Computed values

At the r2SCAN+SOC level, Sc₃Co₈Cu [R3m] shows a magnetocrystalline anisotropy constant of 0.73 MJ/m³, a MCA energy of 0.090 meV per magnetic atom, an anisotropy field of 2.4 T, a magnetic hardness parameter κ of 1.23, a theoretical (BH)_max of 121 kJ/m³ and a total spin magnetisation (μ₀M_spin) of 0.78 T.
According to r2SCAN+SOC, CoIr [C2/m] has a magnetocrystalline anisotropy constant of 18.4 MJ/m³, a MCA energy of 2.9 meV per magnetic atom, an anisotropy field of 40 T, a magnetic hardness parameter κ of 4.16, a theoretical (BH)_max of 266 kJ/m³ and a total spin magnetisation (μ₀M_spin) of 1.16 T.
At the r2SCAN+SOC level, Sc₂Co₃Sn [P6₃/mmc] shows a magnetocrystalline anisotropy constant of -0.72 MJ/m³, a MCA energy of -0.14 meV per magnetic atom and a total spin magnetisation (μ₀M_spin) of 0.44 T.
At the r2SCAN+SOC level, Cs₂TcICl₅ [I4mm] shows a magnetocrystalline anisotropy constant of -0.62 MJ/m³ and a MCA energy of -1.1 meV per magnetic atom.
According to r2SCAN+SOC, Mn2Pd5Sn [Pbam] has a magnetocrystalline anisotropy constant of 0.16 MJ/m³ and a MCA energy of 0.064 meV per magnetic atom.
According to r2SCAN+SOC, YFeF₆ [Fm3̄m] has a magnetocrystalline anisotropy constant of -0.060 MJ/m³ and a MCA energy of -0.052 meV per magnetic atom.